Calculated properties

| Formula | Symmetry | System | Functional | Remark | Result | experiment |
|---|---|---|---|---|---|---|
| Zn$_3$PI$_2$Br | Pm, No. 6 | - | r2SCAN+rVV10 shifted to the HSE06 gap | - | photon energy at which the direct absorption coefficient reaches 1 μm⁻¹ 3.00 eV; calculated offset of the absorption onset above the band gap 0.25 eV; photon energy at which the direct absorption coefficient reaches 10 μm⁻¹ 4.08 eV; direct absorption coefficient at 589 nm 0.00 per μm; ideal solar cell efficiency for a 0.5 μm thick absorber with direct absorption only 5.2 % | - |
| CsMgAsO4·6H2O | F-43m | - | DFT-r2SCAN | - | dE_g/dP 94.1 meV/GPa; calculated band gap volume deformation potential -4.44 eV; calculated derivative of the smallest direct gap with respect to ln V -4.95 eV; inverse volume compressibility 47.2 GPa | - |
| Sc$_2$Ir$_2$Ga$_3$ | C2/m, No. 12 | - | DFT-r2SCAN | - | shear modulus μ 56.0 GPa; Young's modulus E 147 GPa; lateral contraction ratio ν 0.32; density 9.56 g/cm3; inverse volume compressibility 129 GPa; universal anisotropy 0.80 | - |
| Rb2CoPt2S4 | C2/m | - | r2SCAN+rVV10 | - | number of electrons in occupied 3p states per S atom 4.7; S 3p-band center vs. VBM (occupied states) -4.15 eV | - |
| Ba3Co(CN)3 | P63/m | at 300 K | DFT-r2SCAN | - | single-grain lattice thermal conductivity κ$_l$ (a axis, 100 nm grain) 1.2 W m-1 K-1; κ$_L$ ∥ b (within one 100 nm grain) 1.2 W m-1 K-1 | - |
| Ho4Sb3 | I-43d | - | r2SCAN+rVV10 | - | elastic stiffness C11 139 GPa; elastic stiffness C12 45.4 GPa; elastic stiffness C44 29.8 GPa | - |
| N$_2$TeS$_2$ | C2/m, No. 12 | - | r2SCAN+rVV10 | - | shear modulus μ 10.6 GPa; Young's modulus E 26.2 GPa; lateral contraction ratio ν 0.24; density 3.10 g/cm3; inverse volume compressibility 11.3 GPa; universal anisotropy 7.5 | - |
| LaSc3Se6 | P21/m | - | DFT-r2SCAN | - | E$_f$ -2.04 eV per atom | - |
| ScTiCo$_2$Sb$_2$ | Pmn2$_1$, No. 31 | - | DFT-r2SCAN | - | E$_f$ -0.62 eV per atom | - |
| ω-Zr | P6/mmm | - | DFT-r2SCAN | - | unscreened free-carrier plasma energy ħω_p 3.95 eV; lowest plasmon excitation energy 9.12 eV; solar absorptance of an opaque sample 40 %; visible light transmittance of a 10 nm film 17 %; spectral width of the indefinite-permittivity range 0.00 eV; mean ε2 over 800–2500 nm (interband only, no Drude term) 41 | - |
| non-crystalline Al$_{18.8}$Y$_{11.1}$Hf$_{8.4}$O$_{61.7}$ | - | - | r2SCAN+rVV10 | a learned potential made the glass | specific heat capacity in the harmonic approximation at 100 K 0.166 J/(g K); specific heat capacity in the harmonic approximation at 150 K 0.262 J/(g K); specific heat capacity in the harmonic approximation at 200 K 0.340 J/(g K); specific heat capacity in the harmonic approximation at 250 K 0.401 J/(g K); specific heat capacity in the harmonic approximation at room temperature 0.447 J/(g K); specific heat capacity in the harmonic approximation at 400 K 0.508 J/(g K) | - |
| EuF2 | Fm-3m | - | DFT-r2SCAN | - | shear modulus μ 32.9 GPa; Young's modulus E 86.4 GPa; lateral contraction ratio ν 0.31; density 6.44 g/cm3; inverse volume compressibility 77.1 GPa; universal anisotropy 0.01 | shear modulus = 30.81 GPa (fluorite, 300 K, Hill average, ultrasonic pulse), Poisson's ratio = 0.294 (fluorite, 300 K, Hill average, ultrasonic pulse), density = 6.495 g/cm³ (cubic), bulk modulus = 64.4 GPa (fluorite, 300 K, adiabatic, ultrasonic pulse) |
| NbW$_3$ | P4/mmm, No. 123 | - | DFT-r2SCAN | - | interband ε$_2$ at 0.5 eV 22; interband ε$_2$ at 0.75 eV 28; interband ε$_2$ at 1 eV 32; interband ε$_2$ at 1.25 eV 32; interband ε$_2$ at 1.5 eV 30; interband ε$_2$ at 2 eV 23 | - |
| KTlBeCl4 | P21/m | - | r2SCAN+rVV10 | - | E_above_hull 0.0 meV atom⁻¹; cohesive energy 3.57 eV per atom; density 3.69 g/cm3; SOC-corrected formation energy -1.767 eV per atom | - |
| prilocaine | P$\bar{1}$, No. 2 | - | r2SCAN+rVV10 shifted to the HSE06 gap | - | long-wavelength refractive index 1.68; high-frequency dielectric constant ε$_∞$ 2.82; real part of the complex refractive index at 589 nm 1.70; zero-frequency electronic birefringence Δn(0) 0.138; birefringence (λ = 589 nm) 0.150; Abbe number 43 | - |
| Ba$_2$UNpO$_6$ | C2/m, No. 12 | - | r2SCAN+U | - | magnitude of the spin contribution to the uranium magnetic moment in the presence of SOC 1.56 μB; magnitude of the spin contribution to the neptunium magnetic moment in the presence of SOC 2.48 μB | - |
| K$_3$Cd$_2$PtO$_6$ | C2/m, No. 12 | - | DFT-r2SCAN | - | saturation magnetisation μ_0M_s 0.067 T; spin polarisation at the Fermi level -99 % | - |
| AlPt | Pmma, No. 51 | - | HISS | - | volume per atom 14.3 Å³/atom | - |
| TlRbLi$_2$Se$_2$ | P4mm, No. 99 | - | MACE-MPA-0 (machine-learned potential) | - | incompressibility 20 GPa | - |
| Cs$_{12}$TiPb$_5$Sn$_3$S$_4$ | P1, No. 1 | - | r2SCAN+rVV10 | - | shear modulus μ 5 GPa; Young's modulus E 12 GPa | - |
| In7P2Sb5 | Cm | neutral In-on-Sb antisite (site 4 of 5), 42-atom cell | HISS | doubtful: the moment doesn't fit the electron count, so bands are partly filled on this k-mesh | calculated HOMO-LUMO energy gap ΔE$_{HL}$ 0.000 eV; M$_{tot}$ per cell 1 μB; largest on-site spin moment 0.121 μB | - |
| CaHgGe | P6$_3$/mmc, No. 194 | - | DFT-r2SCAN | - | electronic density of states near the Fermi level (within about 0.2 eV) 0.120 states/eV per atom | - |
| YRuSi | Pnma, No. 62 | - | DFT-r2SCAN | - | shear modulus μ 55.0 GPa; Young's modulus E 146 GPa; lateral contraction ratio ν 0.32; density 6.76 g/cm3; inverse volume compressibility 138 GPa; universal anisotropy 0.93 | - |
| Na (110) [Im$\bar{3}$m]/HfO$_2$ (011) [Pbca] interface | - | - | r2SCAN+rVV10 | - | shortest interatomic distance across the interface 2.23 Å; interface dipole potential step ΔV 0.13 eV | - |
| L12 Pd$_3$Ag | - | - | DFT-r2SCAN | - | wavenumber of the lowest-lying optical phonon at the Brillouin zone centre (negative if imaginary) 137.6 cm⁻¹; dimensionless electron–phonon coupling λ$_{el}$-ph 0.270; electron mean free path at room temperature 19.96 nm | - |
| Ba2Mg2As2O | C2/m | holes | r2SCAN + SOC | - | Seebeck coefficient at room temperature and a carrier concentration of 1e+18 cm⁻³ 604 μV K⁻¹; Seebeck coefficient at room temperature and a carrier concentration of 1e+19 cm⁻³ 409 μV K⁻¹; Seebeck coefficient at room temperature and a carrier concentration of 1e+20 cm⁻³ 225 μV K⁻¹; Seebeck coefficient at room temperature and a carrier concentration of 1e+21 cm⁻³ 65 μV K⁻¹ | - |
| Sb$_2$Te$_5$ | C2/m, No. 12 | - | r2SCAN + SOC | The undoped crystal's own electrons and holes change the coefficient by 10 μV/K or more up to 10¹⁹ per cm³ at 600 K and up to 10¹⁹ at 900 K, and the second set's often at heavier doping and lower temperature too. Those values, of which some even have their sign reversed, hang on the gap, and on giving electrons and holes the same relaxation time. r2SCAN usually makes a gap too narrow. HSE06 gives these bands a gap of 0.49 eV | intrinsic Seebeck coefficient along the least conductive principal axis at room temperature -174 μV K⁻¹; intrinsic Seebeck coefficient along the least conductive principal axis at 600 K -162 μV K⁻¹; intrinsic Seebeck coefficient along the least conductive principal axis at 900 K -183 μV K⁻¹ | - |
| CsNH2SO3 | Pnma | - | DFT-r2SCAN | - | electron effective mass m* 0.53 m0 | - |
| Y5MgS6 | C2/m | - | DFT-r2SCAN | - | elastic stiffness C46 29.2 GPa | - |
| wurtzite AlN | P63mc | Sc on Al's site next to interstitial N | PBE0 | - | binding energy of the complex for Sc$_\text{Al}^{×}$ + N$_\text{i}^{••}$ → (Sc$_\text{Al}$–N$_\text{i}$)$^{••}$ (isolated defects minus complex) 0.14 eV; binding energy of the complex for Sc$_\text{Al}^{×}$ + N$_\text{i}^{•}$ → (Sc$_\text{Al}$–N$_\text{i}$)$^{•}$ (isolated defects minus complex) 0.10 eV; binding energy of the complex for Sc$_\text{Al}^{×}$ + N$_\text{i}^{×}$ → (Sc$_\text{Al}$–N$_\text{i}$)$^{×}$ (isolated defects minus complex) 0.57 eV; binding energy of the complex for Sc$_\text{Al}^{×}$ + N$_\text{i}$′ → (Sc$_\text{Al}$–N$_\text{i}$)′ (isolated defects minus complex) 0.69 eV; binding energy of the complex for Sc$_\text{Al}^{×}$ + N$_\text{i}$′′′ → (Sc$_\text{Al}$–N$_\text{i}$)′′′ (isolated defects minus complex) 0.87 eV | - |
| LiCa$_3$AlAs$_2$S$_2$ | P2$_1$/c, No. 14 | - | r2SCAN+rVV10 | - | E$_f$ -1.69 eV per atom | - |
| Ta2V3Ge | R-3m | - | DFT-r2SCAN | - | E$_f$ -0.27 eV per atom | - |